First-principles data

Compound; Space group; System; experiment; Method; Remark; Result
URuGa; P-62m; 99Ru Mössbauer spectrum; -; r²SCAN; -; mean isomer shift against Ru metal 0.05 mm/s
MnPt5Sb; P4/mmm; -; -; r²SCAN; -; "mean Bader charge (Mn) 1.15 e; mean Bader charge (Pt) -0.42 e; mean Bader charge (Sb) 0.94 e"
ZrTaO4; P21/c; -; -; r²SCAN; -; formation energy -3.20 eV/atom
Br7Ce2Na2; Imm2; -; -; HSE; -; computed least direct gap 1.19 eV
In2PbS4; Pnma; (101) slab, top layer S, then InS, S and PbS, from the bulk band edges; -; r²SCAN; -; surface ionization energy 6.58 eV
D022-Ga3Ti; I4/mmm; (112) slab, top layer Ga3Ti, then Ga3Ti; -; r²SCAN; -; work function 4.14 eV
BiCl6LiMn; P-31c; -; -; r²SCAN+U+rVV10; -; electron effective mass 1.40 m_e
Fe2Ga3N5; Imm2; -; -; r²SCAN; -; "largest atomic moment 3.30 μB; magnetisation 0.00 T; lead of parallel spins over the best other order -551 meV per magnetic atom"
Hg2MgSe2Te; Cmc21; -; -; GGA-PBEsol; -; "lowest optical phonon at the zone centre (negative if imaginary) 12.07 cm⁻¹; mean lattice thermal conductivity at 300 K 0.660 W/(m K); mean lattice thermal conductivity at 300 K with a single isotope of each element 0.666 W/(m K)"
O2Ti; P6222; -; O2Ti (anatase, I41/amd): electron mass = 1 m_e (approximate); GGA-PBEsol; -; electron effective mass 1.15 m_e
BIr6Zr2; Fm-3m; (111) slab, 4.6 Å thick layer; -; HSE; doubtful; work function 5.00 eV
AgInS5Zn3; P1; -; -; GW (G0W0 from r²SCAN); -; computed band gap 2.60 eV
GeRh2Sr2; C2/c; -; -; r²SCAN; -; "field gradient Vzz (Ge) -6.68 ×10²¹ V/m²; field gradient's asymmetry (Ge) 0.92; quadrupole coupling size (Ge) 31.7 MHz; highest NQR line (Ge) 4.89 MHz"
Pt3Si; Pnma; Ag in dilute solid solution; -; r²SCAN; it replaces Si; "heat of solution at saturation 0.58 eV; change of volume 4.6 Å³ per solute atom"
1T-Ta2CS2; P-3m1; -; -; PBEsol+SOC; -; "electron phonon coupling lambda 0.49; three lowest branches share of lambda 59 %; superconducting temperature 1.3 K; superconducting temperature anisotropic 1.4 K; superconducting temperature by McMillan's formula 1.5 K; superconducting temperature by Allen and Dynes formula 1.6 K"
Cu2SiTe4Zn; I-42m; -; -; HSE06+D3; -; magnetic moment 0.00 μB/atom
HfS2 (0001)/WSe2 (0001) junction; -; -; -; r²SCAN+rVV10; -; "work of separation 0.27 J/m²; shortest distance across 3.53 Å; interface dipole 0.06 eV"
CaLa3C; P21/c; -; -; r²SCAN; -; "states at the Fermi level per eV per atom of its element (Ca 3d) 0.38; states at the Fermi level per eV per atom of its element (La 5d) 0.64; states at the Fermi level per eV per atom of its element (La 4f) 0.060; states at the Fermi level per eV per atom of its element (C 2p) 0.17"
Mg3O5Sr2; Immm; +1.6% [001] uniaxial strain; -; HSE; -; volume 13.0 Å³/atom
Fe2Mn13; P-1; -; -; r²SCAN; -; volume 14.1 Å³/atom
B4HfV; Immm; -; -; r²SCAN; -; "magnetisation 0.15 T; spin polarisation at Fermi level 22 %"
double perovskite ErO6RuSr2; -; evaluated at temperature T = 600 K; -; r²SCAN; -; "cubic forces at classical thermal displacements percent of harmonic 21; four phonon percent of heat carrying phonons scattering 17; tunnelling percent of conductivity 29"
Hf2OTi2; P-3m1; -; -; MACE-MPA-0 (machine-learned potential); -; formation energy -0.98 eV/atom
Co3Fe2Mn5; P4/mmm; +1% isotropic strain within the (100) plane; -; GGA-PBEsol; -; volume 11.0 Å³/atom
tetragonal MnO3Si garnet; -; -; -; r²SCAN+U; -; elastic constant (C16) 16.9 GPa
Heusler ScNi2Sn; Fm-3m; -; -; r²SCAN; -; "unscreened plasma energy of free electrons 4.01 eV; lowest plasmon 14.53 eV; plasmonic quality −ε1/ε2 at 633 nm 0.22; sunlight absorbed by an opaque piece 48 %; daylight through a 10 nm film 38 %; mean interband ε2 from 800 to 2500 nm 25"
TiV5Mn4; P4/mmm; -; -; r²SCAN; -; formation energy -0.16 eV/atom
Fe2LuO4; R-3m; -; -; HSEsol; -; spin moment of Fe 3.66 μB
In4Ir2Sc5; Pbam; -; -; r²SCAN; -; states at the Fermi level 0.44 per eV per atom
CaCs2Te2; Cmc21; -; -; r²SCAN+rVV10; -; "shear modulus 7 GPa; Young's modulus 18 GPa"
ZrTi2Ni2Pd2As4; Pm; -; -; r²SCAN; -; "electrons per atom (filled shells, Zr 4d) 3.1; band centre from the Fermi level (filled shells, Zr 4d) -3.06 eV; electrons per atom (filled shells, Ti 3d) 2.9; band centre from the Fermi level (filled shells, Ti 3d) -2.24 eV; electrons per atom (filled shells, Ni 3d) 8.9; band centre from the Fermi level (filled shells, Ni 3d) -2.02 eV"
CoGeAs; P21/c; -; -; r²SCAN; -; "density 7.58 g/cm³; energy above competing phases 60 meV/atom; cohesive energy 3.94 eV/atom; states at Fermi level 0.31 per eV per atom"